Simulation summary

According to r2SCAN meta-GGA, skutterudite RhAs₃ has an energy released in the reaction with solid sulfur of 0.31 eV per S atom and a first-stage gravimetric S uptake capacity of 29.4 %.